First-principles data

chalcopyrite AgGaS2 (I-42d); Boltzmann equation in r²SCAN+rVV10; relative coherence contribution to the lattice thermal conductivity at 300 K (BTE, r2SCAN) 13.66 %; ratio of maximum to minimum directional lattice thermal conductivity at 300 K from the Boltzmann transport equation with the r2SCAN functional 1.14; smallest principal value of the lattice thermal conductivity tensor at 300 K from the Boltzmann transport equation with r²SCAN 0.85 W/mK; average frequency-normalised phonon linewidth at 300 K (Boltzmann transport, r2SCAN) 3.53 %; orientation-averaged phonon thermal conductivity at 300 K from r²SCAN Boltzmann transport calculations 0.93 W/mK [experimental value: thermal conductivity = 1.4 W/(m K) (chalcopyrite)]
thallous arsenate (Tl3AsO4) (P63, #173); Boltzmann equation in r²SCAN+rVV10; relative coherence contribution to the lattice thermal conductivity at 300 K (BTE, r2SCAN) 20.19 %; ratio of maximum to minimum directional lattice thermal conductivity at 300 K from the Boltzmann transport equation with the r2SCAN functional 2.15; smallest principal value of the lattice thermal conductivity tensor at 300 K from the Boltzmann transport equation with r²SCAN 0.61 W/mK; average frequency-normalised phonon linewidth at 300 K (Boltzmann transport, r2SCAN) 4.12 %; isotropically averaged lattice contribution to the thermal conductivity at 300 K (vdW-corrected r2SCAN) 0.84 W/mK
Ag3K2RbAs2 (R-3m, #166); Boltzmann equation in r²SCAN+rVV10; relative coherence contribution to the lattice thermal conductivity at 300 K (BTE, r2SCAN) 8.23 %; ratio of maximum to minimum directional lattice thermal conductivity at 300 K from the Boltzmann transport equation with the r2SCAN functional 1.17; smallest principal value of the lattice thermal conductivity tensor at 300 K from the Boltzmann transport equation with r²SCAN 1.05 W/mK; average frequency-normalised phonon linewidth at 300 K (Boltzmann transport, r2SCAN) 2.67 %; orientation-averaged phonon thermal conductivity at 300 K from r²SCAN Boltzmann transport calculations 1.16 W/mK